Task: estimate the MS2 result for B19 TiPt (space group Pmma, #51).
Answer: conventional cell volume 60.80 Å³ and number of formula units Z 2

Task: estimate the r²SCAN+rVV10 result for antiperovskite La₃InO.
Answer: conventional cell volume (5 atoms) 129.7 Å³ and volume per atom 25.93 Å³

Q: What does SCAN+rVV10 give for VMoS₄ (space group Pm, #6)?
A: The conventional cell volume (6 atoms) is 104.7 Å³.

Q: What does PBE+D3(BJ) give for MoWSe₄ (space group P6̄m2, #187)?
A: The conventional cell volume is 118.4 Å³, the number of atoms in the cell is 6 and the volume per atom is 19.74 Å³.

Q: What does DFT-PBE give for D03-ordered Fe₃Al?
A: The conventional cell volume (Z = 4) is 188.9 Å³ and the volume per atom is 11.81 Å³.

Task: estimate the PET-OMat-S (machine-learned potential) result for Cd₃ZnS₃Te (space group P3m1, #156).
Answer: conventional cell volume 215.4 Å³ and number of atoms in the cell 8

Task: estimate the DFT (r2SCAN) result for Pb₂Sc₁₄N₁₀S₃ (space group P6̄m2, #187).
Answer: conventional cell volume 408.6 Å³ and number of formula units Z 1

Task: estimate the r²SCAN+D3(BJ) result for S (space group Cmcm, #63).
Answer: conventional cell volume (8 atoms) 191.0 Å³ and volume per atom 23.87 Å³